Calculated properties

According to r2SCAN, ScMgZr2 [No. 99] has a bulk resistivity times mean free path along the axis where the product is largest of 39.6 ×10⁻¹⁶ Ω m².
At the r2SCAN level, Sr2In7Ge [No. 115] shows a bulk resistivity times mean free path along the axis where the product is largest of 138 ×10⁻¹⁶ Ω m².